compound & symmetry & case & theory & remark & result \\
\hline
Cd3 S3 Te1 Zn1 & R3m & - & HISS & - & mean atomic volume 25.8 Å³/atom \\
Ce1 Cl1 Cs1 S2 & P2$_{1}$/m & - & r2SCAN+rVV10 & - & shortest Ce–S distance 2.66 angstrom; shortest Ce–Cl distance 2.67 angstrom; shortest Cs–Cl distance 3.40 angstrom \\
Hf1 Sc2 Zn6 & P6/mmm & neutral $\mathrm{Hf_{Sc}}$, pure-element reservoirs, 27-atom supercell & DFT-HSE06 & doubtful: it includes the strain energy of another functional's geometry & formation energy 0.43 eV \\
Ca1 Cu4 In1 & F$\bar{4}$3m & +3% (110) biaxial strain, out-of-plane dimension fixed & WC & - & N(E) within ~0.2 eV of E$_{F}$ 0.467 states/eV per atom \\
Bi1 O3 Zn1 & P$\bar{1}$ & - & r2SCAN + spin-orbit coupling & - & spin-splitting energy ΔE (VB) 0.00 meV; VB spin-splitting coefficient α 0.00 eV Å; spin-splitting energy ΔE (CB) 0.00 meV; spin-splitting parameter α of the conduction band 0.00 eV Å \\
Ca1 Mg6 Sr1 & Amm2 & - & DFT-r2SCAN & elastically unstable & stiffness coefficient c$_{11}$ 62.4 GPa; stiffness coefficient c$_{12}$ 21.6 GPa; stiffness coefficient c$_{13}$ 12.3 GPa; stiffness coefficient c$_{22}$ 31.4 GPa; stiffness coefficient c$_{23}$ 26.8 GPa; stiffness coefficient c$_{33}$ 41.3 GPa \\
Cs2 Te3 & Cmc2$_{1}$ & - & r2SCAN + spin-orbit coupling & The undoped crystal's own electrons and holes change the coefficient by 10 μV/K or more up to 10¹⁸ per cm³ at 600 K and up to 10¹⁹ at 900 K, and the second set's often at heavier doping and lower temperature too. Those values, of which some even have their sign reversed, hang on the gap, and on giving electrons and holes the same relaxation time. r2SCAN usually makes a gap too narrow. HSE06 gives these bands a gap of 1.08 eV & Seebeck tensor component S$_{aa}$ at 600 K without doping -509 μV/K; Seebeck tensor component S$_{aa}$ at 900 K without doping -370 μV/K; intrinsic Seebeck coefficient along the c axis at 600 K -412 μV/K; intrinsic Seebeck coefficient along the c axis at 900 K -333 μV/K \\
Cr4 Sn1 Te8 & R$\bar{3}$m & - & r2SCAN + spin-orbit coupling & - & spin magnetization μ₀M 0.34 T \\
Cl1 Co1 O3 Sr2 & P2$_{1}$/m & - & r2SCAN+U shifted to the HSE06 gap & - & refractive index approximately perpendicular to (001) at a wavelength of 589 nm 2.02; index of refraction along b at a wavelength of 589 nm 2.12; RI at 589 nm (vibration direction 6° from a) 2.21 \\
Zr2Rh5In & Pbam & - & DFT-r2SCAN & - & real part ε$_{1}$ of the complex permittivity for 633 nm light 15; imaginary part of the dielectric function at 633 nm 29 \\
double perovskite Ca$_{2}$AlTaO$_{6}$ & - & - & PBE0 & - & lattice parameter a 5.360 angstrom; unit-cell parameter b 5.423 angstrom; c 9.297 angstrom; ∠(a, c) 125.08 ° \\
CaSnO$_{3}$ (001) [Pnma]/GaAs (110) [F$\bar{4}$3m] stack & - & - & r2SCAN+rVV10 & - & W$_{sep}$ 1.36 J/m²; minimum distance across the interface d$_{min}$ 1.96 angstrom; dipole-induced potential shift at the interface -1.27 eV \\